DFT results

According to DFT (r2SCAN), tetragonal La2Ir3CuZn4 (P-4m2) has a formation energy of -0.5 eV per atom. According to SCAN+rVV10, a neutral O vacancy in MgZnO2 (I-42d) (under +0.75% of biaxial strain in the (001) plane, 32-atom cell, from the pure elements) (remark: doubtful: it includes the strain energy of another functional's geometry) has a formation energy of 5.4 eV. At the DFT (r2SCAN) level, cubic MgCuAuGa (F-43m) shows a nearest neighbours (Cu–Ga) of 2.71 Å and a nearest neighbours (Mg–Au) of 2.71 Å. At the r²SCAN with HSE06 band edges level, a substitutional barium impurity at the potassium site in tetragonal K3(SeO4)F (I4/mcm) (Wyck. 4a, frac. coords. 0 0 0.25, most defect-favoring growth limit) (remark: further charges may be stable) shows a formation energy with Fermi level at valence band top (charge +1) of -3.59 eV and a formation energy with Fermi level at valence band top (charge -1) of 6.62 eV. At the DFT (r2SCAN) level, trigonal caesium zirconium chloride (P-3m1) (+0.5% uniaxial strain parallel to [1-100]) shows a lowest optical phonon at the zone centre (negative if imaginary) of 43.32 cm⁻¹. According to DFT (r2SCAN), Y2NiB10 (Pbam) has a field gradient Vzz (Y) of 0.99 ×10²¹ V/m², a field gradient's asymmetry (Y) of 0.60, a field gradient Vzz (Ni) of -4.98 ×10²¹ V/m², a field gradient's asymmetry (Ni) of 0.78, a quadrupole coupling size (Ni) of 19.5 MHz and a highest NQR line (Ni) of 10.7 MHz. According to DFT (r2SCAN), orthorhombic Zr2Pt (Pnma) has a formation energy of -0.8 eV per atom. At the r²SCAN+rVV10 level, the TaN(10-11) (P-62m)/monoclinic Hf2Te(001) interface shows a work of separation of 1.81 J/m², a shortest distance across of 2.18 Å and a contact potential of 0.610 eV. According to DFT (r2SCAN), triclinic Ag7NbS6 (P1) has an electron density of states mass of 0.28 m_e, an effective density of conduction states at 300 K of 3.7e+18 per cm³, a distance to the next conduction band of 0.31 eV, a hole mass of 1.7 m_e, a hole density of states mass of 2.8 m_e and an effective density of valence states at 300 K of 1.2e+20 per cm³. According to DFT (r2SCAN), hexagonal Ca3Sn (P63/mmc) has an electrons outside the atoms per formula unit of 0.73. According to r²SCAN+U, orthorhombic NaNiPdO4 (Imma) has a volume of 11 Å³ per atom. At the rVV10 level, monoclinic HfSe2I2 (C2/m) shows a volume of 33 Å³ per atom. At the PBEsol+DMFT level, Sr3Fe3Si2NbO14 (P321) (remark: not the ground state) shows a largest lasting moment of a d shell in the paramagnet of 4.682 μB and a largest instantaneous moment of a d shell of 4.712 μB. According to DFT (r2SCAN), orthorhombic BaRh2Ga2 (Fddd) has a shear modulus of 29.6 GPa, a Young's modulus of 79.2 GPa, a Poisson ratio of 0.34, a density of 7.44 g/cm³, a hydrostatic bulk modulus of 75.7 GPa and a universal anisotropy index of 0.53. According to HSE06 with spin–orbit coupling, the junction between InGaAs (12.5% In) and GaAsSb (12.5% Sb) on a (110) GaAs0.875Sb0.125 substrate has an electron barrier from the first layer into the second of 0.092 eV, a hole barrier from the first layer into the second of -0.143 eV, a calculated first layer's gap of 1.043 eV and a calculated second layer's gap of 0.992 eV. According to r²SCAN+rVV10, the cubic ScPt3(110)/rhombohedral KTbS2(10-14) interface (remark: this method failed a lab check: work of separation) has a work of separation of 1.93 J/m². According to r²SCAN with spin–orbit coupling, BiI3 (P-31m) (remark: The undoped crystal's own electrons and holes change the coefficient by 10 μV/K or more up to 10¹⁸ per cm³ at 900 K, and the second set's often at heavier doping and lower temperature too. Those values hang on the gap, and on giving electrons and holes the same relaxation time. r2SCAN usually makes a gap too narrow. HSE06 gives these bands a gap of 1.53 eV) has a undoped Seebeck coefficient with scattering by density of states (900 K) of -694 μV/K. According to r²SCAN+rVV10 and r²SCAN, monoclinic zinc diazide (P21/c) has a strongest Raman line of 146 cm-1, a strongest Raman line percent of area of 13, a strongest Raman line efficiency of 180 ×10⁻⁹ per cm per sr, a total Raman efficiency of 1400 ×10⁻⁹ per cm per sr and a mean electronic permittivity of 3.03. According to SOGGA, a neutral selenium antisite on the tin site in trigonal Sn2PtSe6 (P-31m) (vs. pure elements, 27 atoms/cell) (remark: doubtful: it includes the strain energy of another functional's geometry) has a formation energy of 1.6 eV. According to r²SCAN with spin–orbit coupling, monoclinic Ag2ZrF7 (C2/c) has a spin magnetisation of 0.10 T. At the DFT (r2SCAN) level, Ru-99 Moessbauer spectrometry of orthorhombic ScNiRu (Imma) shows an isomer shift against Ru metal (Ru) of 0.24 mm/s, a quadrupole coupling (Ru) of -0.50 mm/s, a field gradient Vzz (Ru) of -6.45 ×10²¹ V/m² and a field gradient's asymmetry (Ru) of 0.72. According to r²SCAN with HSE06 band edges, a phosphorus self-interstitial in rhombohedral KZn4P3 (R-3m) (under the most favorable growth conditions for the defect) (remark: further charges may be stable) has a formation energy with Fermi level in mid gap of 0.74 eV. At the r²SCAN-L level, MgLuCu2 (P4/mmm) (remark: doubtful: it includes the strain energy of another functional's geometry) shows a formation energy of -0.1 eV per atom. At the DFT (LDA) level, the (101) surface plane of ThCr2Si2-type LaCo2P2 (3.5 Å thick layer) shows a work function of 4.7 eV. At the r²SCAN's bands fitted to HSE06's (with spin-orbit coupling) level, rhombohedral Mg3Cd5Se16 (R-3) (temperature: 600, bands: hse06, doping: 19) shows a band gap of the bands used, in HSE06 with spin-orbit coupling, negative for an overlap of 1.83 eV. At the r²SCAN+U level, orthorhombic Mn3ClF5 (Cmmm) shows a density of 3.79 g/cm³ and an energy above competing phases of 37 meV/atom. According to DFT (r2SCAN), monoclinic Sc3GaAl2N6 (Cm) has a shortest distance from Sc to its first shell of neighbours of 2.031 Å and a longest distance from Sc to its first shell of neighbours of 2.468 Å. At the DFT (r2SCAN) level, rhombohedral Ba7Ti2Ta4O21 (R-3m) (at a temperature of 300 K) shows a lattice thermal conductivity (a) of 3.7 W/(m K), a lattice thermal conductivity (b) of 3.7 W/(m K) and a lattice thermal conductivity (c) of 2.7 W/(m K). At the r²SCAN+rVV10 level, rhombohedral Sr8BiSb3I4 (R-3m) shows an electrons per atom (filled shells, Bi 6s) of 1.8, a band centre from the valence band top (filled shells, Bi 6s) of -9.33 eV, an electrons per atom (filled shells, Bi 6p) of 5.0, a band centre from the valence band top (filled shells, Bi 6p) of -0.66 eV, an electrons per atom (filled shells, Sb 5s) of 1.8 and a band centre from the valence band top (filled shells, Sb 5s) of -7.75 eV. According to DFT (r2SCAN), Sr2CaPtO6 (P21/c) has a rms displacement at 298 K (Pt, a) of 0.059 Å, a rms displacement at 298 K (Pt, b) of 0.059 Å, a rms displacement at 298 K (Pt, c) of 0.057 Å, a rms displacement at 298 K (O, a) of 0.096 Å, a rms displacement at 298 K (O, b) of 0.098 Å and a rms displacement at 298 K (O, c) of 0.097 Å. According to DFT (r2SCAN), a neutral aluminum antisite on the yttrium site in orthorhombic YCu3Al2 (Cmcm) (supercell size: 24 atoms) has a density of states within about 0.4 eV of the Fermi level of 0.402 states/eV per atom. At the DFT (r2SCAN) level, trigonal GaAl2As3 (P3m1) shows a density of 4.222 g/cm³, a mean distance to the nearest neighbour of 2.456 Å, a lattice constant a of 4.013 Å, a lattice constant c of 9.825 Å and a mean distance from the Ga site to its 4 nearest neighbours of 2.459 Å.